Calculations on MgHf2 (I4/mmm) with r2SCAN yield an imaginary dielectric function ε$_{2}$ (interband only) at 0.5 eV of 34, an imaginary dielectric function ε$_{2}$ (interband only) at 0.75 eV of 39, an imaginary dielectric function ε$_{2}$ (interband only) at 1 eV of 38, an imaginary dielectric function ε$_{2}$ (interband only) at 1.25 eV of 32, an imaginary dielectric function ε$_{2}$ (interband only) at 1.5 eV of 28 and an imaginary dielectric function ε$_{2}$ (interband only) at 2 eV of 26. With r2SCAN, we obtain for Y$_{2}$PdGa$_{6}$ (#225) an imaginary dielectric function ε$_{2}$ (interband only) at 0.5 eV of 43, an imaginary dielectric function ε$_{2}$ (interband only) at 0.75 eV of 29, an imaginary dielectric function ε$_{2}$ (interband only) at 1 eV of 27, an imaginary dielectric function ε$_{2}$ (interband only) at 1.25 eV of 30, an imaginary dielectric function ε$_{2}$ (interband only) at 1.5 eV of 32 and an imaginary dielectric function ε$_{2}$ (interband only) at 2 eV of 33.